Simulation summary

The P-H pair (P_Si–Hᵢ) in zircon-type HfSiO₄ was studied in PBE0, where its transition level above valence band (+2/0) equals 4.63 eV and its transition level above valence band (0/-2) equals 6.40 eV.
Within HSE06 + spin-orbit coupling, valence-band holes in CaRh₂O₄ (Pnma, #62) (remark: The holes are so heavy that they may hop rather than move in bands, which the calculation assumes) is found to have a Seebeck coefficient at 900 K (doping 1e+18 per cm³) of 854 μV/K, a Seebeck coefficient at 900 K (doping 1e+19 per cm³) of 656 μV/K, a Seebeck coefficient at 900 K (doping 1e+20 per cm³) of 457 μV/K and a Seebeck coefficient at 900 K (doping 1e+21 per cm³) of 258 μV/K.
Within r²SCAN with HSE06 band edges, a N-for-Se substitution (NSe) in La₂O₂Se (P-3m1, #164) (in the growth that favours it most) is found to have a formation energy with Fermi level at valence band top (charge +1) of 1.40 eV, a formation energy with Fermi level at valence band top (charge 0) of 2.11 eV and a formation energy with Fermi level at valence band top (charge -1) of 3.16 eV.
Mg₈Pd₂Al (C2/m, #12) was studied in r²SCAN, where its interband ε2 (0.5 eV) equals 125, its interband ε2 (0.75 eV) equals 84, its interband ε2 (1 eV) equals 71, its interband ε2 (1.25 eV) equals 47, its interband ε2 (1.5 eV) equals 32 and its interband ε2 (2 eV) equals 13.